First-principles data

1. Li4Ca2MgSi2N6 (No. 12): r2SCAN electron density of states mass 1.1 m_e, effective density of conduction states at 300 K 2.9e+19 per cm³, distance to the next conduction band 0.44 eV, hole mass 2.2 m_e, hole density of states mass 3.9 m_e, effective density of valence states at 300 K 1.9e+20 per cm³
2. CaPdSi (No. 62): r2SCAN electrons per atom (filled shells, Pd 4d) 9.4, band centre from the Fermi level (filled shells, Pd 4d) -3.61 eV, electrons per atom (filled shells, Si 3p) 3.3, band centre from the Fermi level (filled shells, Si 3p) -2.68 eV
3. BaZnPF (No. 129), Ni_Zn: HSE06 transition level above valence band (0/-1) 0.79 eV, transition level below conduction band (0/-1) 0.44 eV
4. AlSiTe3 (No. 162): r2SCAN+rVV10 lowest optical phonon at the zone centre (negative if imaginary) 68.86 cm⁻¹